α-B2O3 (space group P3121, trigonal), XPS B 1s signal, reference: ZrB2, in space group 191 by DFT (r2SCAN) → electron binding energy with the valence band edge Ev taken as zero 189.32 eV, core-level shift 1.42 eV, initial-state BE shift -1.88 eV, screening contribution to the core-level shift 3.29 eV
C10H14CuO4 (space group P21/c) by r²SCAN+rVV10 → nearest-neighbour bond length d(H–C) 1.08 angstrom, nearest-neighbour bond length d(C–O) 1.27 angstrom, nearest-neighbour bond length d(Cu–O) 1.92 angstrom
tetragonal Zr4Fe4Si7 (space group I4/mmm, tetragonal) by DFT (r2SCAN) → volume-normalized absorption cross section of a small nanosphere in water (400–700 nm) 12 μm²/μm³, volume-normalized absorption cross section of a small nanosphere in water (700–1350 nm) 4.8 μm²/μm³
YBiO4 (space group P2/c) by DFT (r2SCAN) → main component Vzz of the EFG tensor at Y -2.93 ×10²¹ V/m², yttrium electric field gradient (EFG) asymmetry parameter 0.85, main component Vzz of the EFG tensor at Bi -21.2 ×10²¹ V/m², bismuth electric field gradient (EFG) asymmetry parameter 0.03, magnitude of the Bi quadrupole coupling constant 216 MHz, highest ν_NQR(Bi) 36.0 MHz
monoclinic TlCu3S2 (space group C2/m, monoclinic) by DFT (r2SCAN) → band center of the strongest IR absorption 169 cm⁻¹, integrated intensity of the strongest infrared absorption band 388 km/mol, sum of IR intensities 1245 km/mol, maximum polar-mode LO frequency ωLO 316 cm⁻¹
tetragonal Ca2Sc2Bi2S (space group I4/mmm, tetragonal) by r²SCAN+rVV10 → volume-normalized absorption cross section of a small nanosphere in water (400–700 nm) 12 μm²/μm³, volume-normalized absorption cross section of a small nanosphere in water (700–1350 nm) 8.0 μm²/μm³
cubic ordered Cd0.25Zn0.75Te (space group P-43m, cubic), at the lattice parameters of PbZn3Te4 by rev-vdW-DF2 → calculated smallest direct gap 0.462 eV
P63/mmc MoS2(0001) on Pbam Ca2SnO4(010) by r²SCAN+rVV10 → ideal work of separation 0.571 J m-2, shortest film–substrate distance 3.11 angstrom, interfacial dipole energy 0.798 eV
monoclinic Sc2InN (space group C2/m, monoclinic) by r²SCAN+D3(BJ) → cell volume per atom 17 Å³ per atom
trigonal RbLiGeF6 (space group P312, trigonal) by DFT (r2SCAN) → median photon energy hν for optical transitions 16.89 eV
SrCaAgTe3 (space group Cmcm) by r²SCAN+rVV10 → volume-normalized absorption cross section of a small nanosphere in water (400–700 nm) 1.9 μm²/μm³, volume-normalized absorption cross section of a small nanosphere in water (700–1350 nm) 17 μm²/μm³
tetragonal Y2Rh4Pt2B (space group I4/mmm, tetragonal) by DFT (r2SCAN) → density of states at the Fermi energy including spin-orbit interaction 0.83 per eV per atom, cohesion energy calculated with SO coupling 5.96 eV/atom
non-crystalline O0.6La0.4, Ga_La center, site average by hybrid DFT (HSE06) (remark: this method failed its lab check; a learned potential made the glass) → acceptor level (0/−) above Ev 4.14 eV, acceptor level (0/−) below Ec 0.64 eV, double acceptor level (−/2−) above Ev 3.01 eV, double acceptor level (−/2−) below Ec 1.77 eV, transition level (0/2−) above Ev 3.57 eV, transition level (0/2−) below Ec 1.20 eV
ErZnTl (space group P63/mmc), (11-24) surface, ending in ErZnTl over ErZnTl by DFT (r2SCAN) → mean of the two principal surface stresses (tension positive) 0.7 N/m
monoclinic RbBiCr4O14 (space group P21/c, monoclinic) by DFT (r2SCAN) → hole band mass in a direction inclined at 4° to [001] 5.9 m0, hole effective mass at 4° from the a* axis 17 m0
orthorhombic La4Cu3Zn (space group Pmm2, orthorhombic) by DFT (r2SCAN) → occupation n_3d per Zn atom 9.9, EF-referenced center of mass of the occupied Zn 3d partial DOS -7.22 eV
tetragonal Ba2Cu2TeSF2 (space group P4mm, tetragonal) by DFT (r2SCAN) → hull distance 20 meV atom⁻¹, atomisation energy per atom 4.55 eV/atom, ρ 5.91 g/cm^3, formation energy with SOC -2.189 eV/atom
orthorhombic SrB4O7 (space group Pmn21, orthorhombic) by SCAN → formation energy from the elements -2.8 eV/atom [lab value: formation enthalpy -3332.6 kJ/mol (orthorhombic, 298 K)]
NaxAg1−xTaO3 (x = 0.5)/La0.5Bi0.5Ga0.75Sc0.25O3 heterostructure, (001) orientation, at the in-plane lattice constant of AgNbO3 by a dielectric-dependent hybrid + spin-orbit coupling → valence-band offset (Na0.5Ag0.5TaO3 minus La0.5Bi0.5Ga0.75Sc0.25O3) -0.00300 eV, calculated energy gap of Na0.5Ag0.5TaO3 3.53 eV, calculated energy gap of La0.5Bi0.5Ga0.75Sc0.25O3 3.96 eV
cubic MgZrNi4 (space group F-43m, cubic) by rVV10 → DOS near EF (about ±0.4 eV) 0.771 states/eV per atom, G_Hill 69.35 GPa, VRH Young's modulus 180.4 GPa, single-crystal elastic constant C11 220.4 GPa, single-crystal elastic constant C12 115.7 GPa, single-crystal elastic constant C44 83.70 GPa
non-crystalline Ge18Te82 by r²SCAN with HSE06's shift (remark: a learned potential made the glass) → optical constant n at 1550 nm 4.425
rhombohedral YSc2N (space group R-3m, rhombohedral) by DFT (r2SCAN) (remark: metallic, and in good metals electrons carry most of the heat) → Wiedemann–Franz estimate of the electron thermal conductivity in PBEsol at 300 K 5.4 W/m·K, ratio of bulk to shear moduli (K/G) 2.11, longitudinal acoustic velocity 5.58 km s⁻¹, transverse acoustic velocity 3.01 km s⁻¹, average sound speed v_avg 3.36 km s⁻¹, Debye characteristic temperature 369 K, minimum lattice thermal conductivity 0.88 W/m·K
rhombohedral NaLi3MnH6 (space group R-3m, rhombohedral) by DFT (r2SCAN) → formation energy from the elements -0.3 eV/atom
trigonal Ga4Si2As2TeSe3 (space group P3m1, trigonal) by DFT (r2SCAN) → r2SCAN high-frequency relative permittivity 8.58